| Compound | Space group | Theory | Remark | Result |
|---|---|---|---|---|
| Al2Co3Si3O12 | Ia-3d | r2SCAN+U | - | cell volume 1504 Å³; number of formula units Z 8 |
| Ni2CoTa3Si3 | P3m1 | r²SCAN | - | cell volume (9 atoms) 134.7 Å³ |
| LaIr2Ge2 | P4/nmm | r2SCAN+rVV10 | - | cell volume 185.1 Å³; number of atoms in the cell 10 |
| C5P4 | R3c | BEEF-vdW | - | cell volume (hexagonal axes) 1491 Å³; number of formula units Z 6 |
| CaSr3Cl8 | Pm-3m | mBEEF | - | cell volume (12 atoms) 342.6 Å³; volume per atom 28.55 Å³ |
| O3-RhNaO2 | - | PET-MAD-S 1.6 (machine-learned potential) | - | cell volume (hexagonal axes) 127.5 Å³; number of formula units Z 3 |
| Sr2Cu2GeSi | P4mm | MACE-MPA-0 (machine-learned potential) | - | cell volume 137.2 Å³; number of atoms in the cell 6 |
| WBa2O5 | P1 | HSE | - | cell volume 627.5 Å³; number of formula units Z 4 |
| SnGeTe2 | C2/m | GGA-PBE | - | cell volume 724.1 Å³; number of formula units Z 6 |
| Si2H5O(OH) | Cc | r2SCAN+D4 | - | cell volume (40 atoms) 453.6 Å³ |
| Al2Zn2Ca | Fmmm | DFT-LDA | - | cell volume (20 atoms) 360.4 Å³; volume per atom 18.02 Å³ |
| YSm | P6_3/mmc | GGA-PBEsol | not the ground state | cell volume (Z = 2) 128.7 Å³; volume per atom 32.18 Å³ |
| Re2KO4F7 | P2/c | r2SCAN+rVV10 | - | cell volume 383.0 Å³; number of formula units Z 2 |
| EuTa4C2N3 | P63mc | r²SCAN | - | cell volume (20 atoms) 232.6 Å³; volume per atom 11.63 Å³ |
| NiPt6Fe | P4/mmm | MACE-MPA-0 (machine-learned potential) | - | cell volume 118.3 Å³; number of atoms in the cell 8; volume per atom 14.79 Å³ |
| LiPAsN | I2_12_12_1 | PET-OMat-S (machine-learned potential) | - | cell volume (16 atoms) 230.6 Å³; volume per atom 14.41 Å³ |